DFT results

We ran r2SCAN meta-GGA on Hf2ZrTi2N5 (Imm2) and found that its unit-cell volume (20 atoms) is 218.5 Å³.